First-principles data

Q: What does DFT-r2SCAN give for SrPd₄Si (space group Pmma)?
A: The formation energy is -0.60 eV/atom.

Task: estimate the DFT-r2SCAN result for Al₄AsSb₃ (space group P4̄m2) (+1% uniaxial strain along [100]).
Answer: wavenumber of the lowest-lying optical phonon at the Brillouin zone centre (negative if imaginary) 63.64 cm-1, average κL at room temperature 40.23 W/m-K, lattice thermal conductivity κ⊥ (normal to c) at room temperature 43.95 W/m-K, phonon thermal conductivity along the c-axis at room temperature 32.81 W/m-K and isotropic average of the lattice thermal conductivity tensor at room temperature in the absence of isotopic disorder 41.62 W/m-K

Q: What does DFT-r2SCAN give for TiSnSe₂ (space group R3̄m)?
A: The magnetic moment per atom is 0.00 μ_B/atom.

Task: estimate the DFT-r2SCAN result for Fe₂CoPt₄Cu (space group P4mm).
Answer: absolute value of the spin moment μS at the Fe site (SOC included) 3.28 Bohr magnetons, absolute value of the spin moment μS at the Co site (SOC included) 2.20 Bohr magnetons and net spin magnetic moment including spin–orbit interaction 9.68 μB per formula unit

Q: What does DFT-HSE06 give for BaSrZnP₂ (space group Cmc2₁)?
A: The wavenumber of the lowest-lying optical phonon at the Brillouin zone centre (negative if imaginary) is 64.09 cm-1.

Task: estimate the DFT-PBEsol result for Ta₄C₃O (space group Pm3̄m).
Answer: DOS within ~0.4 eV of EF 0.388 states/eV per atom, modulus of rigidity (Hill average) 168.4 GPa, Young's modulus E in the Hill approximation 432.4 GPa, ω_max(Γ) of the simulation cell 625.7 cm-1, Poisson's ratio (Hill) 0.284 and longitudinal sound speed in the polycrystalline material 6.147 km s⁻¹

Task: estimate the DFT-PBEsol result for TaTiW₂ (space group P4₂/mmc).
Answer: V/N 16.1 Å³ per atom

Q: What does r2SCAN+rVV10 give for Y₄GeSb₂Se (space group P2/m) (remark: metallic, and in good metals electrons carry most of the heat)?
A: The Pugh's ductility index (B/G) is 1.60, the vl is 4.72 km s⁻¹, the transverse speed of sound is 2.76 km s⁻¹, the average sound speed v_avg is 3.06 km s⁻¹, the TD is 303 K and the κph,min is 0.63 W/m-K.